Computed values

## hexagonal Ni2CuSn (space group No. 194)
LAK results
conventional cell volume (8 atoms): 116.7 Å³
volume per atom: 14.58 Å³

## monoclinic C10H10At2N2Pd (space group No. 12)
rVV10 results
cell volume V (50 atoms): 656.7 Å³
volume per atom: 13.13 Å³

## monoclinic PtAuZn6 (space group No. 12)
DFT (r2SCAN) results
cell volume V: 236.2 Å³
number of formula units Z: 2
volume per atom: 14.76 Å³

## monoclinic Ta3As2O10F (space group No. 5)
r²SCAN+rVV10 results
unit cell volume (Z = 2): 464.0 Å³

## tetragonal K2Na2SSe (space group No. 99)
DFT (r2SCAN) results
unit cell volume (6 atoms): 163.4 Å³

## orthorhombic Cs2PbSnIBr5 (space group No. 47)
DFT-PBEsol results
unit cell volume (Z = 1): 407.5 Å³

## Zn5Te4S (space group Imm2)
DFT (r2SCAN) results
cell volume V: 531.4 Å³
number of formula units Z: 2

## rock-salt NbC (space group No. 225)
r²SCAN-L results
unit cell volume (Z = 4): 90.24 Å³

## tetragonal In2AgCuCl8 (space group No. 81)
DFT-PBE results
volume of the conventional unit cell (12 atoms): 386.5 Å³

## beta-SbO2
DFT (r2SCAN) results
cell volume V: 309.1 Å³
number of atoms in the cell: 24

## Ca4Mn4Sn3Ge (space group I4mm)
DFT-PBEsol results
remark: not the ground state
unit cell volume: 547.0 Å³
number of atoms in the cell: 24
volume per atom: 22.79 Å³

## rhombohedral Ba7EuIr2O12 (space group No. 155)
DFT (r2SCAN) results
unit-cell volume (hexagonal axes, 66 atoms): 1120 Å³
volume per atom: 16.97 Å³

## orthorhombic Ba4PCl5 (space group No. 71)
DFT-PBEsol results
conventional cell volume: 690.2 Å³
number of atoms in the cell: 20

## orthorhombic AlZrNi2In (space group No. 65)
MACE-MPA-0 (machine-learned potential) results
unit cell volume (Z = 4): 324.6 Å³

## tetragonal Sr2Ca2Sb2S (space group No. 139)
DFT (r2SCAN) results
unit cell volume (14 atoms): 461.7 Å³

## WNi4 (space group I4/m)
DFT (r2SCAN) results
unit cell volume: 113.6 Å³
number of atoms in the cell: 10

## orthorhombic NbCr5 (space group No. 65)
DFT (r2SCAN) results
volume of the unit cell: 148.6 Å³
number of atoms in the cell: 12

## tetragonal K3RbCl8F4 (space group No. 139)
DFT (r2SCAN) results
unit cell volume: 797.8 Å³
number of formula units Z: 2
volume per atom: 24.93 Å³

## double perovskite Ba2NiWO6
PBE0 results
volume of the unit cell: 524.8 Å³
number of atoms in the cell: 40

## orthorhombic InGaAsSb (space group No. 25)
DFT-PBE results
unit-cell volume: 237.9 Å³
number of formula units Z: 2

## monoclinic Y6Sb3AsSe2 (space group No. 5)
DFT-PBEsol results
cell volume: 623.6 Å³
number of atoms in the cell: 24
volume per atom: 25.98 Å³

## monoclinic In5GaN3As3 (space group No. 8)
PET-MAD-S 1.6 (machine-learned potential) results
cell volume V: 488.6 Å³
number of formula units Z: 2
volume per atom: 20.36 Å³

## tetragonal LaRhGeN (space group No. 129)
DFT (r2SCAN) results
cell volume: 138.5 Å³
number of atoms in the cell: 8
volume per atom: 17.31 Å³

## cubic AuO2 (space group No. 227)
vdW-DF2 results
cell volume: 849.6 Å³
number of atoms in the cell: 48

## rhombohedral Cs4PbCl6 (space group No. 167)
r²SCAN+rVV10 results
unit cell volume (hexagonal axes): 2440 Å³
number of atoms in the cell: 66

## tetragonal In2AlN2Sb (space group No. 119)
DFT (LDA) results
cell volume V (12 atoms): 213.6 Å³

## orthorhombic TiW4 (space group No. 69)
EAM (force field) results
unit cell volume: 323.8 Å³
number of atoms in the cell: 20

## orthorhombic NbMoIr2Co4 (space group No. 38)
DFT (r2SCAN) results
cell volume V: 206.0 Å³
number of formula units Z: 2

## triclinic Zn4Si3GeN8 (space group No. 1)
PET-MAD-S 1.6 (machine-learned potential) results
unit cell volume: 168.6 Å³
number of formula units Z: 1

## Hf2TaNbGe2 (space group Immm)
hybrid DFT (HSE06) results
unit-cell volume (12 atoms): 218.9 Å³

## rhombohedral Mo2CrN3 (space group No. 155)
DFT-PBE results
unit cell volume (hexagonal axes, Z = 6): 342.4 Å³
volume per atom: 9.511 Å³

## CsCl-type PdIn
DFT-PBE results
unit cell volume (Z = 1): 36.12 Å³
volume per atom: 18.06 Å³